Computed values

rhombohedral MnFeTi(PO₄)₃ [No. 161]
functional: r2SCAN+U
ab-plane hole mass: 10 m₀
hole mass parallel to the c-axis: 2.3 m₀

Na4PoSe [P4/mmm]
functional: r2SCAN+rVV10
ab-plane hole mass: 0.76 m₀
hole mass parallel to the c-axis: 32 m₀

orthorhombic Ag₅(PO₄)F₂ [No. 38]
functional: r2SCAN
hole effective mass along the a axis: 0.81 m₀
hole mass parallel to the c-axis: 2.5 m₀
hole effective mass along the b axis: 18 m₀

Cs3SrAg2(SCN)7 [I-42m]
functional: r2SCAN
ab-plane hole mass: 4.3 m₀

orthorhombic ZnTiO₃ [No. 36]
functional: r2SCAN
hole mass parallel to the c-axis: 1.0 m₀
hole effective mass along the a axis: 2.3 m₀
hole effective mass along the b axis: 6.7 m₀

Bi10O12(SeO4)3 [C2]
functional: r2SCAN
hole effective mass m_h* at 7° from the (100) normal: 2.5 m₀
hole mass 7° off the c-axis: 14 m₀
hole effective mass along the b axis: 21 m₀

monoclinic NiAu₂AlO₆ [No. 15]
functional: r2SCAN+U
hole effective mass along the b axis: 1.3 m₀
hole mass 3° off the c-axis: 3.5 m₀
hole effective mass m_h* at 3° from the (100) normal: 9.8 m₀

omeiite (OsAs₂)
functional: r2SCAN
hole effective mass along the b axis: 0.78 m₀
hole effective mass along the a axis: 1.1 m₀
hole mass parallel to the c-axis: 1.3 m₀

tetragonal Al₂Se₃ [No. 109]
functional: r2SCAN+rVV10
ab-plane hole mass: 0.74 m₀
hole mass parallel to the c-axis: 3.4 m₀

Rb2Na3InBr6 [C2/m]
functional: r2SCAN+rVV10
hole mass 23° off the c-axis: 0.81 m₀
hole effective mass at 12° from [101]: 1.8 m₀
hole effective mass along the b axis: 3.9 m₀

CsBiMnCl6 [P312]
functional: r2SCAN+U+rVV10
ab-plane hole mass: 12 m₀
hole mass parallel to the c-axis: 19 m₀

monoclinic Cs₂VSe₂S [No. 12]
functional: r2SCAN+rVV10
hole effective mass along the b axis: 2.1 m₀
hole mass 2° off the c-axis: 34 m₀

Rb5VO4F2 [Amm2]
functional: r2SCAN
hole effective mass along the a axis: 2.0 m₀

monoclinic FeHP₂O₇ [No. 14]
functional: r2SCAN+U
hole eff. mass (3° from a): 4.3 m₀
valence-band hole effective mass at an angle of 3° to the reciprocal axis c*: 5.7 m₀
hole effective mass along the b axis: 7.4 m₀

orthorhombic RbLi(BH₄)₂ [No. 36]
functional: r2SCAN
hole mass parallel to the c-axis: 5.3 m₀
hole effective mass along the a axis: 11 m₀
hole effective mass along the b axis: 16 m₀

monoclinic PtGeS₄ [No. 10]
functional: r2SCAN+rVV10
effective mass of holes along c*: 0.45 m₀
hole effective mass along the b axis: 2.1 m₀
hole effective mass along the a axis: 2.4 m₀